P42/ncm AuBr(001) on Pbam PbZrO3(001) / r2SCAN+rVV10 / work of separation 0.335 J/m² / shortest distance across 3.02 Å / interface dipole -0.234 eV
rhombohedral BaTiF6(11-20)/zinc-blende ZnTe(110) interface / r2SCAN+rVV10 / work of separation 0.143 J/m² / shortest distance across 2.48 Å / interface dipole -0.124 eV